First-principles data

r2SCAN meta-GGA gives TmMg3 in P63/mmc a volume of the conventional unit cell (16 atoms) of 391.7 Å³.